[r²SCAN] Pd5PbSi in P4/mmm: Pd 4d projected DOS at the Fermi level (states/eV per Pd atom) = 0.082, Pb 6s projected DOS at the Fermi level (states/eV per Pb atom) = 0.043, Pb 6p projected DOS at the Fermi level (states/eV per Pb atom) = 0.23, Si 3p projected DOS at the Fermi level (states/eV per Si atom) = 0.17
[WC] NaSbSe2 in R-3m, -1.5% equibiaxial strain in (11-20): computed Eg = 0.47 eV [experimental value: unstrained NaSbSe2 (Fm-3m): band gap = 1.3 eV (298 K, approximate)]
[r2SCAN+rVV10 with HSE06 band edges] MgCdSe2 in P3m1, Li_Cd center, defect formation energy minimized over growth conditions: energy of defect formation with the Fermi level at the gap centre = 0.30 eV
[r²SCAN] Zr3Al3N in Fd-3m: mean atomic volume = 16.5 A^3/atom
[r²SCAN] Ta2O5 in C2/m: B0 = 68 GPa
[r²SCAN] Zr2CoRu in P4/mmm: Zr 4d projected DOS at the Fermi level (states/eV per Zr atom) = 0.53, Co 3d projected DOS at the Fermi level (states/eV per Co atom) = 0.21, Ru 4d projected DOS at the Fermi level (states/eV per Ru atom) = 0.24
[r²SCAN] mu-Nb6Fe7 in R-3m (remark: metallic, and in good metals electrons carry most of the heat): Pugh's ratio B/G = 1.92, longitudinal wave velocity = 5.95 km s⁻¹, transverse sound velocity = 3.29 km s⁻¹, Debye velocity = 3.67 km s⁻¹, Debye temperature = 448 K, minimum lattice thermal conductivity κ_min = 1.2 W m⁻¹ K⁻¹
[r2SCAN with HSE06 band edges] CaGa2Se4 in Fddd, H_i center, defect formation energy minimized over growth conditions: E_f(q = +1, EF = E_VBM) = 0.39 eV, E_f(q = -1, EF = E_VBM) = 4.02 eV
[r²SCAN] Sr6CdHf(BO3)6 in R-3: formation energy relative to the convex hull = 0.0 meV/atom, cohesive energy = 6.33 eV per atom, mass density = 4.83 g/cm^3, spin-orbit-corrected formation energy per atom = -2.999 eV per atom
[r2SCAN+rVV10] TlTaOBr2Cl2 in C2: average QTAIM atomic volume of Tl = 28.6 Å^3, average QTAIM atomic volume of Ta = 10.7 Å^3, average QTAIM atomic volume of O = 14.4 Å^3, average QTAIM atomic volume of Br = 33.1 Å^3, average QTAIM atomic volume of Cl = 28.5 Å^3
[MS1] Mg2AlGa3O8 in R-3m, +4.5% [11-20]/[1-100] shear strain: computed direct band gap = 3.942 eV
[r²SCAN] AgB3O5 in Pna21, (100) surface plane, O termination above O and B: computed surface band gap = 2.05 eV
[HSE06] CdSr2RhO5 in Immm, -0.75% equibiaxial strain in (001) (remark: doubtful: the k-mesh, or the interpolation on it, may be too coarse): density of states within about 0.2 eV of the Fermi energy = 0.089 states/eV per atom
[r²SCAN] Zr6CuAs2 in P-62m, (0001) surface, ending in Zr3Cu over Zr3As2 and, on the other side, ending in Zr3As2 over Zr3Cu: average surface energy = 1.77 J m-2, tensile surface stress averaged over both faces and all in-plane directions = 1.9 N/m
[DD-RSH-CAM] SrLuCuS3 in Cmcm, Cu vacancy (remark: further charges may be stable): charge-state transition level (−1/+1) referenced to the VBM = 0.49 eV, charge-state transition level (−1/+1) under the CBM = 2.30 eV
[r2SCAN+D3(BJ)] HfSeTe in P-3m1, two-dimensional structure, 1L nanosheet: cleavage energy = 0.33 J m-2
[r2SCAN+rVV10] Li(110) (Im-3m)/Sr2Ru3O10(100) (C2/m): work of separation = 4.08 J m-2, minimum interfacial distance = 1.70 Å, work function difference (Li minus Sr2Ru3O10) = -0.911 eV
[BEEF-vdW] Na2CaCl4 in Cmmm (remark: without LO-TO splitting): highest phonon wavenumber at q = 0 (without LO–TO splitting) = 249 cm-1
[r²SCAN] NbRuIrPt in Pmmm: real permittivity ε′ at 633 nm = 15, Im(ε) at 633 nm = 52
[r²SCAN] Ti8AlC4 in I4/m: Ti 3d projected DOS at the Fermi level (states/eV per Ti atom) = 0.84, Al 3p projected DOS at the Fermi level (states/eV per Al atom) = 0.14, C 2p projected DOS at the Fermi level (states/eV per C atom) = 0.050
[r2SCAN+rVV10] amorphous B60Si40 at 2.282 g/cm³ (remark: a learned potential made the glass; this method failed its lab check; its conductivities tend to be low): thermal conductivity at 600 K from Allen-Feldman theory = 0.901 W m⁻¹ K⁻¹
[r²SCAN] MnPd4Pt in Cmmm: avg. Bader charge (Mn) = 1.04 e, avg. Bader charge (Pd) = -0.13 e, avg. Bader charge (Pt) = -0.54 e
[r2SCAN+SOC] Sr4SnS5 in I4, free carriers (electrons): thermopower at 900 K for a doping level of 1e+18 cm⁻³ = -679 uV/K, thermopower at 900 K for a doping level of 1e+19 cm⁻³ = -482 uV/K, thermopower at 900 K for a doping level of 1e+20 cm⁻³ = -290 uV/K, thermopower at 900 K for a doping level of 1e+21 cm⁻³ = -128 uV/K
[r²SCAN] Ba8Ag in I4/mmm (remark: metallic, and in good metals electrons carry most of the heat): Pugh's ratio B/G = 1.66, longitudinal wave velocity = 2.05 km s⁻¹, transverse sound velocity = 1.18 km s⁻¹, Debye velocity = 1.31 km s⁻¹, Debye temperature = 102 K, minimum lattice thermal conductivity κ_min = 0.17 W m⁻¹ K⁻¹